DFT results

| Formula | Space group | Functional | Remark | Result |
|---|---|---|---|---|
| Au2InLa2 | P4/mbm, no. 127 | PBE | - | volume of the unit cell 271.1 Å³; number of atoms in the cell 10; volume per atom 27.11 Å³ |
| CTi3 | C2/m, no. 12 | r2SCAN | - | unit-cell volume 232.3 Å³; number of atoms in the cell 16; volume per atom 14.52 Å³ |
| AlCu2Mg8Zn | P422, no. 89 | HSE06 | - | unit cell volume (Z = 1) 232.6 Å³; volume per atom 19.38 Å³ |
| GaIrZn | P-62m, no. 189 | PET-OMat-S (machine-learned potential) | - | conventional cell volume (Z = 3) 135.2 Å³; volume per atom 15.02 Å³ |
| CsYCdSe3 | Cmcm | HSE06 | - | volume of the conventional unit cell (24 atoms) 777.5 Å³ |
| EuGe3Ni | I4mm, no. 107 | SevenNet-l3i5 (machine-learned potential) | - | volume of the conventional unit cell (10 atoms) 188.7 Å³; volume per atom 18.87 Å³ |
| OSTe | P21/m, no. 11 | HSE06+D3(BJ) | - | unit-cell volume 105.4 Å³; number of formula units Z 2; volume per atom 17.56 Å³ |
| anatase-type SnO2 | I41/amd | SevenNet-0 (machine-learned potential) | - | unit cell volume 170.9 Å³; number of atoms in the cell 12 |
| Br5CsLa2 | I4/mcm, no. 140 | r2SCAN+rVV10 | - | volume of the conventional unit cell (Z = 4) 1052 Å³ |
| O6SiTe2 | P21/c, no. 14 | MACE-MPA-0 (machine-learned potential) | - | unit cell volume (Z = 2) 265.6 Å³ |
| Y2Ti2Si3 | P21/c | r2SCAN | - | unit-cell volume 536.8 Å³; number of atoms in the cell 28 |
| FeNi2O6Sn | R3, no. 146 | r2SCAN+U | - | cell volume V (hexagonal axes) 310.5 Å³; number of formula units Z 3; volume per atom 10.35 Å³ |
| alpha-KHF2 | I4/mcm | LDA | - | unit cell volume 195.7 Å³; number of formula units Z 4; volume per atom 12.23 Å³ |
| SrLaTiN3 | C2/c | HSEsol | - | cell volume V 772.3 Å³; number of formula units Z 8 |
| BSe | Fmm2 | r2SCAN+rVV10 | - | cell volume V 264.0 Å³; number of atoms in the cell 16 |
| RuV4W | Cmmm, no. 65 | r2SCAN | - | unit cell volume (Z = 2) 163.0 Å³ |
| Nb2W3 | I4/mmm | PET-MAD-S 1.6 (machine-learned potential) | - | unit-cell volume 168.0 Å³; number of formula units Z 2 |
| AgI2In | I4/mcm, no. 140 | rev-vdW-DF2 | - | unit cell volume 525.9 Å³; number of formula units Z 4 |
| K2Bi3F11 | Cm | r2SCAN | - | unit-cell volume (Z = 2) 510.7 Å³ |
| Ga2B2N2SbAs | Cm | PBEsol | - | unit cell volume (16 atoms) 220.4 Å³ |
| full-Heusler AlFe2Ta | - | PET-OMat-S (machine-learned potential) | - | unit cell volume (16 atoms) 205.6 Å³; volume per atom 12.85 Å³ |
| Pt8SnGe | C2/m | r2SCAN | - | cell volume (20 atoms) 340.2 Å³ |
| BaCu3In | I4mm | PBEsol | - | unit-cell volume 207.0 Å³; number of atoms in the cell 10 |
| GaO6Ti3 | P63/mcm, no. 193 | r2SCAN+U | - | cell volume 291.4 Å³; number of formula units Z 2 |
| cubic Ag2O | - | LDA+U | - | unit cell volume 99.69 Å³; number of formula units Z 2 |
| Au2ZnAt4 | I-42m | PBEsol | - | volume of the conventional unit cell (14 atoms) 507.1 Å³ |
| CuTa2W | P4/mmm, no. 123 | r2SCAN | - | conventional cell volume (Z = 1) 63.72 Å³ |
| ordered RbSn0.5Si0.5Te2 | P21/c, no. 14 | r2SCAN+rVV10 | - | unit cell volume 1196 Å³; number of atoms in the cell 32 |
| AgSnTi | F-43m, no. 216 | OFR2 | not the ground state | unit cell volume (12 atoms) 249.6 Å³ |
| Au2F6Ti | P-31m, no. 162 | MS2 | - | unit cell volume (9 atoms) 123.1 Å³ |
| Cu2Si | R-3m, no. 166 | HISS | - | unit cell volume (hexagonal axes) 236.7 Å³; number of formula units Z 6; volume per atom 13.15 Å³ |
| WO3 | Pm-3m | PBE | - | unit cell volume 56.03 Å³; number of atoms in the cell 4 |